Simulation summary

Pr2Ru2Al2C in C2/m
functional: PBEsol
remark: another spin order may be lower
total magnetic moment: 4.29 μB per formula unit